According to DFT-PBEsol, LiZn2ScO4 in I-42m has a unit cell volume (16 atoms) of 190.6 Å³.